Simulation summary

tetragonal Y2SiS (I4_1/amd, no. 141), temperature: 300 / HSE06 / 4-phonon scattering normalised by total scattering for heat-transporting modes at 300 K (phonon Boltzmann equation, HSE06 hybrid DFT): 5.7 % / phonon mean free path at 50% cumulative lattice thermal conductivity at 300 K (BTE, HSE06): 48.9 nm